Calculated properties

According to r2SCAN, Mo2O3 in R-3c has a unit cell volume (hexagonal axes) of 313.8 Å³ and a number of formula units Z of 6.
At the r2SCAN level, Al4 Gd1 Ru1 in Cmcm, No. 63 shows a unit cell volume (24 atoms) of 437.0 Å³ and a volume per atom of 18.21 Å³.
At the PET-OMAD-S (machine-learned potential) level, Al1 Ta1 in R-3m, No. 166 shows a unit-cell volume (hexagonal axes) of 100.8 Å³ and a number of formula units Z of 3.
At the r2SCAN level, Ba3 Hf2 O9 Ta1 in P4/mmm, No. 123 shows a volume of the conventional unit cell (15 atoms) of 214.2 Å³.
According to r²SCAN+rVV10, SrLa2Se4 in I-42d has a cell volume V (28 atoms) of 758.2 Å³.
According to PBEsol, Mg2 Pd3 Sc4 Zn3 in Imm2, No. 44 has a unit cell volume of 412.9 Å³ and a number of formula units Z of 2.
According to r2SCAN, C1 Hf1 Si1 Ti1 in Pm, No. 6 has a cell volume V (Z = 2) of 112.8 Å³ and a volume per atom of 14.10 Å³.
According to r²SCANh, Pb3(PO4)2 (lead phosphate) in P3, No. 143 has a conventional cell volume (Z = 3) of 601.4 Å³ and a volume per atom of 15.42 Å³.
According to r2SCAN, As1 Cu1 Zr4 in P4/mcc, No. 124 has a cell volume V of 234.4 Å³ and a number of formula units Z of 2.
According to r²SCAN+rVV10, ZnIn2Se4 in Fd-3m has a cell volume V of 1375 Å³ and a number of atoms in the cell of 56.
According to r²SCAN+rVV10, I1 O1 Th1 in R-3m, No. 166 has a unit cell volume (hexagonal axes, 18 atoms) of 472.0 Å³.
According to r²SCAN+rVV10, Bi18 Gd1 Sb5 Se36 in Pm, No. 6 has a cell volume (Z = 1) of 1752 Å³.
At the r²SCAN+rVV10 level, Cl1 Gd1 O5 Te2 in P4/mmm, No. 123 shows a conventional cell volume of 126.6 Å³ and a number of formula units Z of 1.
According to r²SCAN+U, F7 Mn1 Yb1 in P21, No. 4 has a volume of the conventional unit cell of 232.6 Å³ and a number of atoms in the cell of 18.
According to PBEsol, Au3CuCl4 in I-42m has a conventional cell volume (16 atoms) of 373.1 Å³ and a volume per atom of 23.32 Å³.
At the r2SCAN level, Ca3Al4Si2 in P-62m shows a unit cell volume of 187.8 Å³, a number of formula units Z of 1 and a volume per atom of 20.87 Å³.